When TiRuIrAl (F-43m) is calculated with r²SCAN, the bulk modulus is 246 GPa. When the Cl_{N} defect (next to 3 Hf and 3 Zr) in rhombohedral ordered Hf0.375Zr0.5Ti0.125N (R-3m, rhombohedral) (1/16 substitution) is calculated with OFR2, the D(E) averaged from about 0.4 eV below to about 0.4 eV above EF is 0.356 states/eV per atom.